| Compound | Space group | Functional | Result |
|---|---|---|---|
| triclinic Hg2F5 | P-1 | DFT (r2SCAN) | mean Bader atomic volume of mercury 15.9 Å^3; mean Bader atomic volume of fluorine 13.2 Å^3 |
| tetragonal Sn4CoSc | I4/mcm | DFT (r2SCAN) | mean Bader atomic volume of scandium 12.8 Å^3; mean Bader atomic volume of cobalt 14.7 Å^3; mean Bader atomic volume of tin 25.8 Å^3 |
| rhombohedral yttrium scandate (YScO3) | R-3 | DFT (r2SCAN) | mean Bader atomic volume of yttrium 12.7 Å^3; mean Bader atomic volume of scandium 8.6 Å^3; mean Bader atomic volume of oxygen 14.6 Å^3 |
| rhombohedral CsInC2O6 | R-3 | DFT (r2SCAN) | mean Bader atomic volume of cesium 36.5 Å^3; mean Bader atomic volume of indium 11.5 Å^3; mean Bader atomic volume of carbon 3.3 Å^3; mean Bader atomic volume of oxygen 15.4 Å^3 |
| tetragonal AgNi3Sr2Sb4 | P-4m2 | DFT (r2SCAN) | mean Bader atomic volume of strontium 18.9 Å^3; mean Bader atomic volume of nickel 16.6 Å^3; mean Bader atomic volume of silver 20.9 Å^3; mean Bader atomic volume of antimony 27.4 Å^3 |
| monoclinic lithium pyrophosphate (Li4P2O7) | C2/c | DFT (r2SCAN) | mean Bader atomic volume of lithium 3.2 Å^3; mean Bader atomic volume of phosphorus 2.8 Å^3; mean Bader atomic volume of oxygen 17.9 Å^3 |
| hexagonal Fe3Nb | P6_3/mmc | DFT (r2SCAN) | mean Bader atomic volume of niobium 15.1 Å^3; mean Bader atomic volume of iron 12.7 Å^3 |
| tetragonal GaIr2BaB | I4mm | DFT (r2SCAN) | mean Bader atomic volume of barium 26.6 Å^3; mean Bader atomic volume of iridium 21.5 Å^3; mean Bader atomic volume of gallium 20.1 Å^3; mean Bader atomic volume of boron 10.2 Å^3 |
| hexagonal Ru2Mg4GeSi | P-6m2 | DFT (r2SCAN) | mean Bader atomic volume of magnesium 6.6 Å^3; mean Bader atomic volume of ruthenium 33.7 Å^3; mean Bader atomic volume of germanium 22.3 Å^3; mean Bader atomic volume of silicon 21.1 Å^3 |
| monoclinic cadmium metagermanate (CdGeO3) | C2/c | DFT (r2SCAN) | mean Bader atomic volume of cadmium 14.2 Å^3; mean Bader atomic volume of germanium 8.1 Å^3; mean Bader atomic volume of oxygen 14.3 Å^3 |
| rhombohedral PbGeTe2 | R-3m | r2SCAN+rVV10 | mean Bader atomic volume of lead 27.4 Å^3; mean Bader atomic volume of germanium 20.5 Å^3; mean Bader atomic volume of tellurium 36.2 Å^3 |
| tetragonal NiSiAsO | P4/nmm | DFT (r2SCAN) | mean Bader atomic volume of nickel 11.4 Å^3; mean Bader atomic volume of silicon 11.5 Å^3; mean Bader atomic volume of arsenic 20.1 Å^3; mean Bader atomic volume of oxygen 11.8 Å^3 |